With rev-vdW-DF2, we obtain for monoclinic manganese phosphorus trisulfide (C2/m, No. 12) a unit cell volume (20 atoms) of 398.6 Å³.
With r²SCAN, we obtain for cubic Nb6WBi (Pm-3, No. 200) a cell volume (Z = 1) of 147.8 Å³.
With r²SCAN, we obtain for monoclinic Cu4CdAl (C2/m, No. 12) a conventional cell volume (Z = 2) of 159.8 Å³ and a volume per atom of 13.32 Å³.
With GGA-PBEsol, we obtain for W3Ge2Si4 (C2/m) a volume of the conventional unit cell of 249.7 Å³ and a number of formula units Z of 2.
With r²SCAN, we obtain for tetragonal Ba2Pt2Zn (I4/mmm, No. 139) a unit cell volume of 318.8 Å³ and a number of formula units Z of 2.
Calculations on tetragonal BaCaTi2O6 (I-42m, No. 121) with r²SCAN yield a volume of the unit cell of 241.0 Å³, a number of formula units Z of 2 and a volume per atom of 12.05 Å³.
With GGA-PBEsol, we obtain for tetragonal BaSrIn2Al2Te8 (P422, No. 89) a unit cell volume of 488.6 Å³ and a number of formula units Z of 1.
Calculations on diaspore (HAlO2) (Pnma, No. 62) with r²SCAN yield a volume of the unit cell of 117.7 Å³, a number of formula units Z of 4 and a volume per atom of 7.358 Å³.
With r2SCAN+U, we obtain for trigonal MgMnV4O6 (P3m1, No. 156) a cell volume (Z = 1) of 121.7 Å³.
Calculations on orthorhombic CdBe3S3Se (Pmm2, No. 25) with r²SCAN yield a cell volume V of 139.9 Å³ and a number of formula units Z of 1.
With HSE, we obtain for cubic SrMgLa2 (Fm-3m, No. 225) a conventional cell volume (Z = 4) of 600.0 Å³.
Calculations on trigonal La3Bi2Se (P-3m1, No. 164) with r²SCAN yield a conventional cell volume of 204.0 Å³ and a number of formula units Z of 1.